[HSE] (010)-oriented Ca3Si2P4 surface (space group P21/c), terminated by Ca2P over P, from the bulk band edges: surface EA = 3.12 eV
[r2SCAN+U] Hf2MoO6 (space group P-1), (010) surface, ending in Hf over O, from the bulk band edges: surface EA = 4.84 eV
[r²SCAN] (110)-oriented AgGeTaO5 surface (space group C2/c), terminated by O over AgGe, from the bulk band edges: surface EA = 3.91 eV
[r²SCAN] (110)-oriented Ti3ZrPb4O12 surface (space group I4mm), terminated by a half layer of O over Pb2ZrTiO2, from the bulk band edges: surface EA = 3.01 eV